Formula & Symmetry & Theory & B0 [GPa] \\
\hline
Ba2Ca2SbTe2Cl & No. 139 & GGA-PBEsol & 30 \\
RbNa5Bi2 & No. 156 & r²SCAN+rVV10 & 15 \\
Nb2CrRh & No. 123 & r²SCAN & 225 \\
Fe5B3 & No. 140 & r²SCAN & 226 \\
wittichenite BiCu3S3 & - & r²SCAN & 43 \\
Zr2Co3Sn2 & R3m & r²SCAN & 134 \\
Cd4OF6 & No. 137 & r²SCAN & 106 \\
YGa & No. 63 & r²SCAN & 72 \\
Ca2Pt3Zn4In & No. 115 & r²SCAN & 94 \\
HfV3O8 & No. 7 & r²SCAN+U & 187 \\
Nb6GaGe & No. 200 & r²SCAN & 179 \\
SnAs3 & No. 58 & r²SCAN & 25 \\
MgNiAl2 & No. 63 & r²SCAN & 94 \\
K2MnTe2 & No. 72 & r²SCAN+rVV10 & 21 \\
ZrTa2Rh9 & No. 164 & HSE & 276 \\
BaSnTeO6 & No. 149 & r²SCAN & 94 \\
ZrGe3 & No. 63 & r²SCAN & 108 \\
TiMn2C & No. 129 & r²SCAN & 129 \\
HgCdTe2 & No. 8 & r²SCAN+rVV10 & 43 \\
Pb2CdTeO6 & No. 15 & r²SCAN & 113 \\
La2Ir4GeSb3 & No. 115 & r²SCAN & 148 \\
ZrCrMn & Imma & r²SCAN & 85 \\
Co7Al2 & P-3m1 & PET-OMat-S (machine-learned potential) & 178 \\
MnTiTe2 & No. 166 & r²SCAN & 54 \\
melilite-type Ca2BeSi2O7 & - & r²SCAN & 118 \\
La2ScGaO6 & No. 14 & r²SCAN & 168 \\
NaAgTiF6 & No. 149 & GGA-PBEsol & 27 \\
UO3 & No. 164 & r²SCAN+rVV10 & 56 \\
Hg19As10Br18 & P-1 & r²SCAN+rVV10 & 36 \\
Cd4Mg2Se5Te & Cm & PET-OMat-S (machine-learned potential) & 43 \\
Mg2Ir3Sn & P-3m1 & r²SCAN & 185 \\
MnPdRhSe4 & No. 8 & r²SCAN & 67 \\